DFT results

* Fe1 Ni2 O4 in #227: r2SCAN+U interband contribution to ε_2 at 0.5 eV 19, interband contribution to ε_2 at 0.75 eV 15, interband contribution to ε_2 at 1 eV 3.7, interband contribution to ε_2 at 1.25 eV 0.93, interband contribution to ε_2 at 1.5 eV 0.17, interband contribution to ε_2 at 2 eV 2.0
* Te3 Ti1 in #11: r2SCAN+rVV10 interband contribution to ε_2 at 3 eV 18, interband contribution to ε_2 at 5 eV 5.2
* Au1 Pt4 Zn1 in #123: DFT-r2SCAN interband contribution to ε_2 at 0.5 eV 58, interband contribution to ε_2 at 0.75 eV 47, interband contribution to ε_2 at 1 eV 38, interband contribution to ε_2 at 1.25 eV 32, interband contribution to ε_2 at 1.5 eV 27, interband contribution to ε_2 at 2 eV 19
* Pd4 Pt1 Ti2 in #12: DFT-r2SCAN interband contribution to ε_2 at 3 eV 33, interband contribution to ε_2 at 5 eV 6.9
* Ba1 La1 Se2 in #194: r2SCAN+rVV10 interband contribution to ε_2 at 0.5 eV 18, interband contribution to ε_2 at 0.75 eV 5.9, interband contribution to ε_2 at 1 eV 3.1, interband contribution to ε_2 at 1.25 eV 3.1, interband contribution to ε_2 at 1.5 eV 1.9, interband contribution to ε_2 at 2 eV 1.9
* Y6Mg23Ga in Fm-3m: DFT-r2SCAN interband contribution to ε_2 at 3 eV 8.1, interband contribution to ε_2 at 5 eV 3.0
* Cu2 Y1 in #191: DFT-r2SCAN interband contribution to ε_2 at 3 eV 9.9, interband contribution to ε_2 at 5 eV 4.7
* Al6 Ti1 Zn1 in #123: DFT-r2SCAN interband contribution to ε_2 at 3 eV 25, interband contribution to ε_2 at 5 eV 5.9
* Ni1 Se1 Sn1 in #29: DFT-r2SCAN interband contribution to ε_2 at 0.5 eV 8.4, interband contribution to ε_2 at 0.75 eV 21, interband contribution to ε_2 at 1 eV 22, interband contribution to ε_2 at 1.25 eV 23, interband contribution to ε_2 at 1.5 eV 29, interband contribution to ε_2 at 2 eV 31
* YZrGa in P4/nmm: DFT-r2SCAN interband contribution to ε_2 at 0.5 eV 49, interband contribution to ε_2 at 0.75 eV 31, interband contribution to ε_2 at 1 eV 24, interband contribution to ε_2 at 1.25 eV 27, interband contribution to ε_2 at 1.5 eV 28, interband contribution to ε_2 at 2 eV 14
* BaCuAsF in P4/nmm: DFT-r2SCAN interband contribution to ε_2 at 3 eV 3.4, interband contribution to ε_2 at 5 eV 7.8
* CaFeRhC2 in I-4m2: DFT-r2SCAN interband contribution to ε_2 at 3 eV 8.9, interband contribution to ε_2 at 5 eV 8.5